compound; symmetry; method; remark; result
BiPS4; Ibca; vdW-DF-cx; -; calculated least direct gap 1.36 eV
GaCr5S8; Cm; r2SCAN meta-GGA; -; calculated least direct gap 1.25 eV
Y2MnS4; Cmc21; HSE06 hybrid DFT; -; "calculated least direct gap 2.25 eV; calculated band gap with spin-orbit coupling 2.11 eV"
Ag2SiO3; Pca21; HSE06 hybrid DFT; -; calculated least direct gap 2.08 eV
C17H19Co; P21; HSE06 hybrid DFT; -; "calculated least direct gap 3.51 eV; calculated band gap with spin-orbit coupling 3.48 eV"
TlMnBr2Cl; P4/mmm; HSE06 hybrid DFT; -; "calculated least direct gap 4.39 eV; calculated band gap with spin-orbit coupling 3.88 eV"
C22H26O6S; Amm2; HSE06 hybrid DFT; -; "calculated least direct gap 3.95 eV; calculated band gap with spin-orbit coupling 3.82 eV"
RbBiS2; R-3m; HSE06+D3; -; "calculated least direct gap 2.47 eV; density 5.48 g/cm³"
Mg2VN3; Cmc21; HSE06 hybrid DFT; -; calculated least direct gap 3.43 eV
C5H5CoN7O2; P21/c; HSE06 hybrid DFT; -; calculated least direct gap 3.37 eV
C11H8AgN3O3S; P-1; r²SCAN+rVV10; -; calculated least direct gap 2.56 eV
Cs2Nd2(SeO3)(TeO3)I4; Pm; HSE06 hybrid DFT; 4f levels left out; "calculated least direct gap 4.55 eV; calculated band gap with spin-orbit coupling 4.21 eV"
KLiInAs2; C2/m; HSE06 hybrid DFT; -; "calculated least direct gap 0.67 eV; calculated band gap with spin-orbit coupling 0.59 eV"
BeB2Se4; I-4; HSE06 hybrid DFT; -; calculated least direct gap 2.82 eV
C9H12Cl2NO4P; P-1; HSE06 hybrid DFT; -; "calculated least direct gap 3.45 eV; calculated band gap with spin-orbit coupling 3.44 eV"
Ca7TaSi2N9; P21/m; HSE06 hybrid DFT; -; "calculated least direct gap 3.30 eV; calculated band gap with spin-orbit coupling 3.30 eV; calculated least direct gap with spin-orbit coupling 3.30 eV"